Within LDA+U, tetragonal barium titanate (remark: doubtful) is found to have a unit cell volume (Z = 1) of 62.20 Å³ and a volume per atom of 12.44 Å³.
CsAl5Sb4Te2 [I-4m2] was studied in r²SCAN+rVV10, where its unit cell volume (24 atoms) equals 759.1 Å³ and its volume per atom equals 31.63 Å³.
Within GGA-PBEsol, HgSb2 [P-3m1] is found to have a unit cell volume of 82.70 Å³, a number of atoms in the cell of 3 and a volume per atom of 27.57 Å³.
Zr2Ni7 [C2/m] was studied in r²SCAN, where its unit cell volume (Z = 2) equals 227.3 Å³.
MgPt6Sc5 [Immm] was studied in r²SCAN, where its unit cell volume equals 417.8 Å³ and its number of formula units Z equals 2.
Within DFT-LDA, ordered Mg0.25Cd0.75Te [P3m1] is found to have a unit cell volume (8 atoms) of 265.0 Å³ and a volume per atom of 33.12 Å³.
Within GGA-PBEsol, AlF6Fr2Na [Fm-3m] is found to have a unit cell volume (Z = 4) of 660.6 Å³.
Within GGA-PBE, NbO5W [I4mm] is found to have a unit cell volume (14 atoms) of 261.0 Å³ and a volume per atom of 18.64 Å³.
P2SiSr [C2/c] was studied in r²SCAN, where its unit cell volume equals 1475 Å³ and its number of formula units Z equals 16.
Cl3IPdRb2 [Amm2] was studied in PET-MAD-S 1.6+D3(BJ) (machine-learned potential), where its unit cell volume equals 469.3 Å³ and its number of atoms in the cell equals 14.
ZrSn2S4Se2 [Cm] was studied in r²SCAN+D3(BJ), where its unit cell volume (Z = 2) equals 437.5 Å³ and its volume per atom equals 24.31 Å³.
ordered Ge0.5Si0.5O2 [Pmma] was studied in rigid-ion Morse (force field), where its unit cell volume equals 226.3 Å³, its number of atoms in the cell equals 12 and its volume per atom equals 18.86 Å³.
Within r²SCAN, AlB2-type scandium diboride [P6/mmm] is found to have a unit cell volume of 30.30 Å³ and a number of formula units Z of 1.
Within r²SCAN, V4CN2 [Cmmm] is found to have a unit cell volume of 134.1 Å³ and a number of formula units Z of 2.
Within r²SCAN, Ba2NiC2 [P-3m1] is found to have a unit cell volume (5 atoms) of 114.0 Å³.
Within GFN1-xTB (tight binding), Al3As4Ga2P [R3m] is found to have a unit cell volume (hexagonal axes, 30 atoms) of 670.2 Å³.
CN2Ta3 [Amm2] was studied in MACE-MPA-0 (machine-learned potential), where its unit cell volume equals 138.1 Å³ and its number of formula units Z equals 2.
CO2Ta2Ti [Pm] was studied in r²SCAN, where its unit cell volume equals 67.68 Å³ and its number of atoms in the cell equals 6.
Within DFT-LDA, CuSnO2 [P4/nmm] is found to have a unit cell volume (8 atoms) of 110.7 Å³.
Within HSE, Ca5O6Sr [C2/m] is found to have a unit cell volume (24 atoms) of 346.8 Å³.
CaPb4Te5 [I4/mmm] was studied in r²SCAN+rVV10, where its unit cell volume equals 677.0 Å³, its number of formula units Z equals 2 and its volume per atom equals 33.85 Å³.
Al3As4B [P3m1] was studied in GFN1-xTB (tight binding), where its unit cell volume equals 156.1 Å³, its number of atoms in the cell equals 8 and its volume per atom equals 19.51 Å³.
Within PET-OMAD-S (machine-learned potential), N6NbTa5 [Pmm2] is found to have a unit cell volume of 127.7 Å³ and a number of atoms in the cell of 12.
BiIn2Se4Sn [P2/m] was studied in r²SCAN+rVV10, where its unit cell volume (8 atoms) equals 213.7 Å³ and its volume per atom equals 26.71 Å³.